| compound | space group | theory | site-resolved spin magnetic moment of Gd [μB] |
|---|---|---|---|
| GdPt | Pnma | rVV10 | 6.96 |